First-principles data

Crystal, Space group, Functional, Result
NbCoNi2, P4/mmm, DFT (r2SCAN), energy above hull 50 meV/atom; cohesive energy 5.28 eV/atom; states at Fermi level 0.15 per eV per atom; unenhanced Sommerfeld coefficient 1.40 mJ/(mol K²); density 9.39 g/cm³
RuRh5Ga6, Immm, DFT (r2SCAN), energy above hull 0.0 meV/atom; cohesive energy 4.91 eV/atom; states at Fermi level 0.17 per eV per atom; unenhanced Sommerfeld coefficient 4.8 mJ/(mol K²); density 10.6 g/cm³
CdBeS2, Pmc21, DFT (r2SCAN), vibrational entropy (50 K) 11.6 J/(mol K); vibrational entropy (100 K) 32.0 J/(mol K); vibrational entropy (200 K) 71.2 J/(mol K); vibrational entropy (298 K) 102.4 J/(mol K); vibrational entropy (600 K) 166.0 J/(mol K); vibrational entropy (1000 K) 215.6 J/(mol K)
Y5NiGa2, Pbam, DFT (r2SCAN), energy above hull 46 meV/atom; cohesive energy 4.33 eV/atom; states at Fermi level 0.78 per eV per atom; unenhanced Sommerfeld coefficient 14.72 mJ/(mol K²); density 5.37 g/cm³